With r2SCAN, we obtain for Sr₆Pt₂Ag (P3̄1m, #162) a D(EF) with spin-orbit interaction of 0.54 per eV per atom. Calculations on HfTi₂Ni₃PdAs₄ (Pm, #6) with r2SCAN yield a D(EF) with spin-orbit interaction of 0.17 per eV per atom. With r2SCAN, we obtain for CaTaNi₁₀ (Pmmm, #47) a D(EF) with spin-orbit interaction of 0.77 per eV per atom and a cohesive energy including spin-orbit coupling of 4.65 eV atom⁻¹. Calculations on Au3SnBi2 (Cmcm) with r2SCAN+rVV10 yield a D(EF) with spin-orbit interaction of 0.40 per eV per atom.